Calculated properties

* Sr$_5$Ga$_5$Pb (space group P-6m2, hexagonal): MS-PBEl (remark: doubtful: it includes the strain energy of another functional's geometry) formation energy -0.47 eV/atom
* V$_6$CrRu (space group P4/mmm, tetragonal): DFT-PBEsol formation energy -0.18 eV/atom
* Ca2Mo3O8 (space group P-1): r²SCAN+U formation energy -2.47 eV/atom
* Li$_2$Si$_2$O$_3$Se$_2$ (space group P2, monoclinic): DFT-r2SCAN formation energy -2.04 eV/atom
* V$_4$LiCuC$_2$ (space group P-6m2, hexagonal): DFT-PBEsol formation energy -0.22 eV/atom
* ordered Ta$_{0.5}$Nb$_{0.5}$P (space group P3m1, trigonal): PET-MAD-S 1.6 (machine-learned potential) formation energy -0.19 eV/atom
* AlSi$_3$C$_3$N (space group Pmm2, orthorhombic): DFT-HSE06 formation energy -0.51 eV/atom
* K$_4$BaBr$_6$ (space group Cmcm, orthorhombic): r²SCAN+rVV10 formation energy -2.11 eV/atom
* VSbO5 (space group Pnna): DFT-r2SCAN formation energy -1.96 eV/atom
* alpha-dirhodium trioxide: optB88-vdW formation energy -0.90 eV/atom; vs measured: Rh2O3 (phase not stated): formation enthalpy -383 kJ/mol (298 K)
* BiCuBr$_4$ (space group I4$_1$/a, tetragonal): DFT-r2SCAN formation energy -0.62 eV/atom
* BaMgZn2 (space group R3m): DFT-PBEsol formation energy -0.12 eV/atom
* Rb$_2$SeI$_6$ (space group Fm-3m, cubic): r²SCAN+D3(BJ) (remark: doubtful: it includes the strain energy of another functional's geometry) formation energy -1.04 eV/atom
* NaPdSnO4 (space group Imma): DFT-r2SCAN formation energy -1.35 eV/atom
* Ra$_2$ZnTeO$_6$ (space group Fm-3m, cubic): DFT-r2SCAN formation energy -2.10 eV/atom
* InSe$_3$ (space group Cmcm, orthorhombic): rev-vdW-DF2 formation energy -0.12 eV/atom
* tetragonal SrSnO3 (space group I4/mcm): DFT-r2SCAN formation energy -2.48 eV/atom
* CaLa2RuC4 (space group C2/m): DFT-r2SCAN formation energy -0.27 eV/atom
* Ca2N (space group R-3m): B3LYP formation energy -0.86 eV/atom
* CaScCu2Ga2 (space group P-3m1): SevenNet-0 (machine-learned potential) formation energy -0.45 eV/atom
* Tl$_3$NdSm$_2$S$_6$ (space group C2/m, monoclinic): r²SCAN+rVV10 formation energy -1.70 eV/atom
* CoAlCu (space group I4mm): MACE-MPA-0 (machine-learned potential) formation energy -0.21 eV/atom
* KLiVF$_6$ (space group C2, monoclinic): r²SCAN+U formation energy -3.15 eV/atom
* TiNi$_2$ (space group Fd-3m, cubic): DFT-PBEsol formation energy -0.38 eV/atom